DFT results

Calculations on ZrWCoSi2 (I-4m2) with BEEF-vdW yield a conventional cell volume (10 atoms) of 153.6 Å³.

With r2SCAN+rVV10, we obtain for NiIrGa2 (P2_1) a conventional cell volume (Z = 2) of 106.6 Å³ and a volume per atom of 13.32 Å³.

Calculations on NaAgSiF6 (P21/c) with r²SCAN yield a conventional cell volume of 463.7 Å³ and a number of atoms in the cell of 36.

With EAM (force field), we obtain for PtAu4Cu3 (Pmmm) a conventional cell volume (Z = 1) of 117.5 Å³.

Calculations on WBe8Si7As12P4 (P1) with r²SCAN yield a conventional cell volume of 594.6 Å³ and a number of atoms in the cell of 32.

With BEEF-vdW, we obtain for IrPb2 (Fm-3m) a conventional cell volume (Z = 4) of 309.8 Å³ and a volume per atom of 25.82 Å³.

With MACE-MPA-0 (machine-learned potential), we obtain for Cd6HfO8 (Fm-3m) a conventional cell volume of 864.5 Å³ and a number of formula units Z of 4.

Calculations on Sn5SSe3Te (R3m) with HISS yield a conventional cell volume (hexagonal axes, 30 atoms) of 850.7 Å³.

With PET-MAD-S 1.6 (machine-learned potential), we obtain for K3VO4 (I-42m) a conventional cell volume of 321.2 Å³ and a number of atoms in the cell of 16.

With PBEsol, we obtain for MgCu2WN4 (I-42m) a conventional cell volume of 189.3 Å³, a number of formula units Z of 2 and a volume per atom of 11.83 Å³.

With SevenNet-l3i5 (machine-learned potential), we obtain for MgV2O4 (Imma) a conventional cell volume (Z = 4) of 312.9 Å³.

Calculations on MgZn5O6 (Cmc2_1) with HSE06 yield a conventional cell volume (Z = 4) of 571.7 Å³.

With LDA, we obtain for LiH3O2 (C2/m) a conventional cell volume of 161.6 Å³, a number of atoms in the cell of 24 and a volume per atom of 6.735 Å³.

With HSE06, we obtain for WMnMoAl (F-43m) a conventional cell volume (16 atoms) of 243.6 Å³ and a volume per atom of 15.22 Å³.

Calculations on InS (Fm-3m) with HSE12s yield a conventional cell volume (8 atoms) of 177.8 Å³.

Calculations on CrSb2 (Pnnm) with vdW-DF3-opt2 yield a conventional cell volume of 135.6 Å³ and a number of atoms in the cell of 6.

Calculations on Sc2CuGa3 (Pmm2) with r²SCAN yield a conventional cell volume (Z = 1) of 102.1 Å³.

With r²SCAN, we obtain for Mo6TlSe8 (R-3) a conventional cell volume (hexagonal axes, Z = 3) of 1002 Å³.

With r²SCAN, we obtain for Ca2Ni12As7 (P-6) a conventional cell volume of 286.2 Å³ and a number of atoms in the cell of 21.

With r2SCAN+U, we obtain for α-Al2O3 (R-3c) a conventional cell volume (hexagonal axes) of 255.0 Å³ and a number of formula units Z of 6.

Calculations on Na2HOBr (P2_1/m) with LDA yield a conventional cell volume (Z = 2) of 153.0 Å³.

With r²SCAN, we obtain for Na6Cd2S5 (Imm2) a conventional cell volume of 648.2 Å³ and a number of atoms in the cell of 26.

With r2SCAN+D3(BJ), we obtain for TiNb3SSe7 (Pm) a conventional cell volume of 263.5 Å³, a number of formula units Z of 1 and a volume per atom of 21.95 Å³.

With r²SCAN, we obtain for KNaV2O6 (C2/c) a conventional cell volume of 594.0 Å³ and a number of formula units Z of 4.

Calculations on BeCu2GeSe3S (Cm) with PET-OMAD-S (machine-learned potential) yield a conventional cell volume (Z = 2) of 305.4 Å³.

With Stillinger-Weber (force field), we obtain for ordered Cd0.5Zn0.5Se (P3m1) a conventional cell volume (12 atoms) of 300.9 Å³.

With LDA, we obtain for Heusler Co2MnSi a conventional cell volume of 167.0 Å³ and a number of formula units Z of 4.

With r²SCAN, we obtain for Ba2La2O5 (Pbam) a conventional cell volume of 364.5 Å³, a number of formula units Z of 2 and a volume per atom of 20.25 Å³.

Calculations on Sr2MgP2 (Cmc21) with vdW-DF3-opt2 yield a conventional cell volume (Z = 4) of 528.3 Å³ and a volume per atom of 26.42 Å³.

Calculations on Na5Ru19P12 (P-62m) with r²SCAN yield a conventional cell volume of 523.1 Å³ and a number of atoms in the cell of 36.

Calculations on Tb2MgS4 (Cmc2_1) with r²SCAN yield a conventional cell volume (Z = 4) of 609.3 Å³.

With PET-OMat-S (machine-learned potential), we obtain for Zr5Cr (P4/mmm) a conventional cell volume (6 atoms) of 127.2 Å³.